Simulation summary

Pb2O3 [P21/c] by optB88-vdW → cell volume 319.4 Å³, number of atoms in the cell 20
Cd3Hg2Se5 [R3m] by PET-OMAD-S (machine-learned potential) → conventional cell volume (hexagonal axes) 852.0 Å³, number of atoms in the cell 30, volume per atom 28.40 Å³